We ran r2SCAN+rVV10 on Ca2PuN2 in R-3m, #166 and found that its unit cell volume (hexagonal axes) is 293.9 Å³, its number of atoms in the cell is 15 and its volume per atom is 19.59 Å³.
When ordered Al0.5In0.5N in R-3m, #166 is calculated with TPSS, the unit cell volume (hexagonal axes) is 127.4 Å³ and the number of atoms in the cell is 12.
When CaCo3Cu5 in P2/m, #10 is calculated with r2SCAN, the unit cell volume is 485.3 Å³ and the number of atoms in the cell is 36.
We ran r2SCAN+rVV10 on wallisite (TlPbCuAs2S5) and found that its unit cell volume is 459.0 Å³ and its number of formula units Z is 2.